* AgC (P-6m2): r2SCAN unit cell volume (Z = 2) 76.44 Å³
* Y3PS2 (#71): HSE06 unit cell volume (12 atoms) 257.8 Å³, volume per atom 21.48 Å³
* beryllium cadmium zinc selenide Be2CdZnSe4 (#156): PBEsol unit cell volume 166.7 Å³, number of formula units Z 1
* Ni2Mo2Si3Ge (#99): PBEsol unit cell volume (8 atoms) 102.5 Å³
* cadmium mercury beryllium sulfide CdHg2BeS4 (#8): MACE-MPA-0 (machine-learned potential) unit cell volume (16 atoms) 368.1 Å³
* TiNbN (P3m1): PBE unit cell volume (3 atoms) 39.37 Å³
* hexagonal Pd2As: PBEsol unit cell volume 137.2 Å³, number of formula units Z 3, volume per atom 15.25 Å³
* MgHgZn2Se4 (P-4m2): PET-OMat-S (machine-learned potential) unit cell volume 209.1 Å³, number of formula units Z 1, volume per atom 26.14 Å³
* Zr2Nb2CN (#10): PBEsol unit cell volume 88.83 Å³, number of formula units Z 1
* Zr2SnSe6 (P-31m): r2SCAN+rVV10 unit cell volume 235.9 Å³, number of atoms in the cell 9, volume per atom 26.21 Å³
* cubic CsPbF3: LDA unit cell volume (5 atoms) 105.0 Å³, volume per atom 21.00 Å³
* PBr2Cl (#19): r2SCAN+D4 unit cell volume (Z = 4) 499.7 Å³
* AuAg4In3 intermetallic (#187): PET-OMat-S (machine-learned potential) unit cell volume (8 atoms) 169.0 Å³
* NaScCl4 (Pbcn): r2SCAN+rVV10 unit cell volume 593.5 Å³, number of formula units Z 4
* Cd2Hg3S2Se3 (#8): Stillinger-Weber (force field) unit cell volume 534.6 Å³, number of formula units Z 2
* Cd4SSeTe2 (#156): Stillinger-Weber (force field) unit cell volume 239.5 Å³, number of atoms in the cell 8, volume per atom 29.93 Å³